Computed values

GaO4Os (#109), Os-189 Mossbauer data; DFT (r2SCAN); isomer shift against a source of ¹⁸⁹Ir (Os) -0.09 mm/s
Cl8Na2OsSr (#10), Os-189 Mossbauer data; r2SCAN+rVV10; isomer shift against a source of ¹⁸⁹Ir (Os) 1.08 mm/s
O6OsRbTe (#149), Os-189 Mossbauer data; DFT (r2SCAN); isomer shift against a source of ¹⁸⁹Ir (Os) -0.16 mm/s
O6OsSr3 (#2), Os-189 Mossbauer data; DFT (r2SCAN); isomer shift against a source of ¹⁸⁹Ir (Os) -1.07 mm/s